Computed values

[Boltzmann equation in the hybrid HSE06] calcium beryllium oxide (CaBeO2) [P3_121], temperature: 300: HSE06 lattice thermal conductivity κ_lat at room temperature, averaged over x, y and z = 9.1 W/(m·K), lattice thermal conductivity along the least conductive direction at room temperature (BTE, HSE06) = 8.53 W/(m·K), ratio of largest to smallest principal lattice thermal conductivity at room temperature from the phonon Boltzmann equation at the HSE06 level = 1.19, phonon ⟨Γ/ω⟩ at room temperature (HSE06, BTE) = 1.66 %, κC/(κP + κC) at room temperature (phonon BTE, HSE06) = 5.30 %